Calculated properties

triclinic Cs6Lu8O12(O2)3 in #2 / r²SCAN0 / volume 18.2 Å³ per atom
LaRu2(110) (Fd-3m) contact to CuBS2(101) (I-42d) / r²SCAN+rVV10 with HSE06 band edges (remark: this method failed a lab check: a barrier's change between two metals on one substrate) / electron barrier 1.53 eV / hole barrier 1.20 eV
orthorhombic intermetallic Ca2IrCuAl in #44 / r2SCAN / energy of formation -0.48 eV per atom
Sn(100) on LaInO3(100) (orthorhombic perovskite type) / r²SCAN+rVV10 / spacing 2.05 Å
tetragonal intermetallic Ca3InGa2 in #123 / r2SCAN / plasma frequency 6.11 eV / rms Fermi velocity 9.31 ×10⁵ m/s / resistivity times mean free path 12.5 ×10⁻¹⁶ Ω m² / lowest plasma frequency 6.05 eV / highest plasma frequency 6.23 eV / resistivity times mean free path along best axis 12.3 ×10⁻¹⁶ Ω m²
cubic intermetallic ReBe3 in #221 / r2SCAN / volume 9.6 Å³ per atom
rhombohedral intermetallic Ti4Co3Ir in #166 / r2SCAN / interband ε2 (3 eV) 27 / interband ε2 (5 eV) 12
HoCrB4 in Pbam, (100) surface, ending in B (out of HoCrB2) over B, HoCrB (out of HoCrB2) and B / r2SCAN / work function 4.44 eV
tetragonal VCoGe (vanadium cobalt germanide) in #129 / LDA / energy of formation -0.14 eV per atom
cubic intermetallic Y6Mg23Ga in #225 / r2SCAN / electrons per atom (filled shells, Y 4d) 2.5 / band centre from the Fermi level (filled shells, Y 4d) -1.16 eV / electrons per atom (filled shells, Ga 4s) 1.3 / band centre from the Fermi level (filled shells, Ga 4s) -5.90 eV / electrons per atom (filled shells, Ga 4p) 2.8 / band centre from the Fermi level (filled shells, Ga 4p) -1.35 eV
tetragonal BaMnSb2 (barium manganese antimonide) in #139 / r2SCAN / density 5.84 g/cm³ / cohesive energy 3.40 eV/atom
monoclinic HgGaCl3 (mercury gallium chloride) in #4 / r²SCAN+rVV10 / calculated band gap 3.11 eV